- Tc(SO4)2 [C2/c]: r2SCAN+rVV10 shifted to the HSE06 gap refractive index at 589 nm (nearly perpendicular to the bc plane) 1.71, refractive index at 589 nm (along b) 1.85, refractive index at 589 nm (at 6° from c) 2.00
- Ca2Cu4GeP3 [P-4m2]: r²SCAN formation energy -0.6 eV/atom
- Ca2PtAu3 [R-3m], on the lattice of Ca2PtNi3: HSE calculated band gap 0.0 eV
- Ga3MgBa [#119]: r²SCAN electrons per atom (filled shells, Ba 5p) 5.9, band centre from the Fermi level (filled shells, Ba 5p) -13.49 eV, electrons per atom (filled shells, Ga 4s) 1.3, band centre from the Fermi level (filled shells, Ga 4s) -6.25 eV, electrons per atom (filled shells, Ga 4p) 2.6, band centre from the Fermi level (filled shells, Ga 4p) -2.44 eV
- GaAgMg3 [#12]: r²SCAN electrons per atom (filled shells, Ag 4d) 9.9, band centre from the Fermi level (filled shells, Ag 4d) -5.51 eV, electrons per atom (filled shells, Ga 4s) 1.6, band centre from the Fermi level (filled shells, Ga 4s) -6.14 eV, electrons per atom (filled shells, Ga 4p) 3.2, band centre from the Fermi level (filled shells, Ga 4p) -2.93 eV
- (NH4)2VO(P2O7) [P4bm]: r2SCAN+U+rVV10 (remark: has imaginary modes; without LO-TO splitting) highest zone-center phonon frequency 3524 cm-1
- SnPbCuRh2Zr2Li [#160], temperature: 600, bands: hse06, carriers: holes, doping: 19: r2SCAN's bands fitted to HSE06's (with spin-orbit coupling) band gap of the bands used, in HSE06 with spin-orbit coupling 0.67 eV
- Ti2ZnCaO6 [#105]: r2SCANh calculated least direct gap 3.33 eV, density 4.73 g/cm³, energy above competing phases 16 meV/atom
- Cu2CdSiS4 [Pmn21], Ni on Cu's site: DD-RSH-CAM transition level above valence band (+1/0) 1.99 eV, transition level below conduction band (+1/0) 1.01 eV
- Zn4Pt2Ir [#65]: r²SCAN resistivity times mean free path along worst axis 28.4 ×10⁻¹⁶ Ω m²
- C6H21BN3P [Cc]: r2SCAN+rVV10 elastic constant (C46) 0.5 GPa
- Ag2ZnGa2S5 [Cm], -1.5% biaxial strain in the (001) plane, other dimensions held: GGA-PBEsol calculated smallest direct gap 0.603 eV
- LaY7O12 [I212121], La 3d core level, reference: fcc lanthanum, in space group 225: r²SCAN initial state part of the shift -4.32 eV
- interface between Ga and ZnTe(001): r2SCAN with HSE06 band edges (remark: this method failed a lab check: a barrier's change between two contacts on one III–V crystal; this method failed a lab check: a barrier's change between two nitrides or other such compounds on Si or Ge) electron barrier 1.00 eV, hole barrier 0.96 eV
- Na2PdO3 [C2/m], (10-1) surface, ending in O over Na2PdO: r²SCAN outer atoms move out from slab middle (O) -0.07 Å
- Al2Pt2Ca [#139], (105) surface plane: r²SCAN work function 3.6 eV
- Bi3Ca5F [#140], hydrogen interstitial defect: r2SCAN+rVV10 with HSE06 band edges transition level above valence band (0/-1) 0.01 eV, transition level below conduction band (0/-1) 0.42 eV
- SnCa3Se2S2 [#123]: r2SCAN+rVV10 calculated band gap 0.1 eV
- SnTiO4 [#119]: HSE calculated least direct gap 4.32 eV, calculated band gap with spin-orbit coupling 3.95 eV, calculated least direct gap with spin-orbit coupling 4.32 eV
- Rh5CoTa6 [#71]: r²SCAN magnetisation 0.026 T, spin polarisation at Fermi level -1 %
- K3CrCO7P [#11]: r2SCAN+U shifted to the HSE06 gap onset of direct absorption at 1 per μm 5.53 eV, calculated onset above band gap 1.52 eV, onset of direct absorption at 10 per μm 7.02 eV, direct absorption at 589 nm 0.00 per μm, efficiency of an ideal solar cell 0.5 μm thick by direct absorption 0.0 %
- kesterite-type ZnCu2GeTe4, phosphorus on the copper site (site 2 of 2), 1 in every 8 substituted: r2SCAN+rVV10 (remark: doubtful: it includes the strain energy of another functional's geometry) substitution energy 2.8 eV
- SrBa3F8 [#139], 300 K: r²SCAN lattice thermal conductivity (a) 5.0 W/(m K), lattice thermal conductivity (b) 5.0 W/(m K), lattice thermal conductivity (c) 4.8 W/(m K)
- NiLa2CaBa [#123]: r²SCAN interband ε2 (3 eV) 7.6, interband ε2 (5 eV) 2.4